Calculated properties

We ran r²SCAN on tetragonal CdGeRb2S4 [I-4, #82] and found that its electron effective mass m* is 0.40 mₑ.
We ran r²SCAN on rhombohedral F6HgSn [R-3, #148] and found that its electron effective mass m* is 0.54 mₑ.
When CCl3F3Si [C2/m] is calculated with LDA, the electron effective mass m* is 2.38 mₑ.
We ran r2SCAN+rVV10 on rhombohedral AuRb3Te2 [R-3c, #167] and found that its electron effective mass m* is 0.36 mₑ.